Within r2SCAN shifted to the HSE06 gap, LiMg6ScO8 (P4/mmm) is found to have an onset of direct absorption at 1 per μm of 6.22 eV, a calculated onset above band gap of 0.23 eV, an onset of direct absorption at 10 per μm of 7.18 eV, a direct absorption at 589 nm of 0.00 per μm and an efficiency of an ideal solar cell 0.5 μm thick by direct absorption of 0.0 %.

Within r2SCAN+U shifted to the HSE06 gap, CrHfF6 (I4/mmm) is found to have an onset of direct absorption at 1 per μm of 4.09 eV, a calculated onset above band gap of 0.20 eV, an onset of direct absorption at 10 per μm of 6.81 eV, a direct absorption at 589 nm of 0.00 per μm and an efficiency of an ideal solar cell 0.5 μm thick by direct absorption of 0.0 %.